Computed values

Crystal & Symmetry & Case & Functional & Result \\
\hline
TlV3O6(SeO3)2 & P6_3 & - & DFT-r2SCAN & electronic permittivity 4.51; ionic permittivity 9.89; refractive index 2.12; birefringence 0.308; reflectance below the gap 0.129; electronic polarisability 32.6 Å³ per formula unit \\
Mg5Au3In & P6_3/mcm & - & DFT-r2SCAN & elastic constant (C11) 117 GPa; elastic constant (C12) 78.7 GPa; elastic constant (C13) 37.0 GPa; elastic constant (C33) 117 GPa; elastic constant (C44) 9.2 GPa \\
Mg3TiPt4 & P4/mmm & - & DFT-r2SCAN & states at Fermi level with spin-orbit coupling 0.42 per eV per atom; cohesive energy with spin-orbit coupling 4.70 eV/atom \\
Sr6CuAg & P-31c & - & DFT-r2SCAN & quadrupole coupling size (Cu) 1.94 MHz; highest NQR line (Cu) 0.968 MHz; field gradient Vzz (Ag) 0.95 ×10²¹ V/m²; field gradient's asymmetry (Ag) 0.00 \\
AgIrF6 & R-3 & - & DFT-HSE06 & calculated band gap 1.4 eV \\
Yb(BH4)2 & P4_2/m & - & DFT-r2SCAN & hole mass (along c) 26 m_e \\
LiGaW2O8 & P2/c & F dopant on an O site, 4g (0.37, 0.38, 0.43) & r2SCAN with HSE06 band edges & unpaired electrons (charge +1) 0.00; unpaired electrons (charge 0) 1; unpaired electrons (charge -1) 0.00 \\
MnRhPd14 & Amm2 & - & DFT-r2SCAN & resistivity times mean free path along worst axis 13.6 ×10⁻¹⁶ Ω m²; spin polarisation of current 34 % \\